| formula | space group | method | result |
|---|---|---|---|
| HfTa2C3 | Immm | r2SCAN | volume of the conventional unit cell 138.0 Å³; number of formula units Z 2; volume per atom 11.50 Å³ |
| monoclinic WSSe | Cm, no. 8 | PBE+D3(BJ) | volume of the unit cell (Z = 8) 446.3 Å³; volume per atom 18.60 Å³ |
| rhombohedral yttria (Y2O3) | R-3c, no. 167 | PBEsol | unit cell volume (hexagonal axes, Z = 6) 428.4 Å³; volume per atom 14.28 Å³ |
| WP4 | C2/c | PET-MAD-S 1.6 (machine-learned potential) | unit cell volume (20 atoms) 326.0 Å³; volume per atom 16.30 Å³ |
| tetragonal ZrTi2PbO6 | P4/mmm, no. 123 | PBEsol | unit cell volume 115.0 Å³; number of atoms in the cell 10; volume per atom 11.50 Å³ |
| tetragonal NbTi2N3 | P4/nmm, no. 129 | r2SCAN | unit cell volume (12 atoms) 119.3 Å³ |
| cubic InRbCs2F6 | Fm-3m, no. 225 | HSE06 | unit cell volume (40 atoms) 869.7 Å³ |
| monoclinic Ga2CdHg3Mg2Cu2Te10 | C2, no. 5 | r2SCAN+rVV10 | conventional cell volume 3732 Å³; number of formula units Z 6; volume per atom 31.10 Å³ |